DFT results

compound  space group  functional  result
Ga4TeS3  P3m1, #156  rVV10  cell volume V 197.4 Å³; number of formula units Z 1
SiO2 (silicon dioxide)  Ama2, #40  SOGGA  unit-cell volume 370.5 Å³; number of formula units Z 8
BeCdSe2  Pna21, #33  HSE06  unit cell volume 354.8 Å³; number of formula units Z 4
GdSc2ZnN  P4/mmm, #123  HSE06  unit cell volume (Z = 1) 94.47 Å³